DFT results

r2SCAN+rVV10 gives CsLiPu₂Se₄ (#63) a nearest neighbours (Li–Se) of 2.50 Å, a nearest neighbours (Pu–Se) of 2.90 Å and a nearest neighbours (Cs–Se) of 3.51 Å.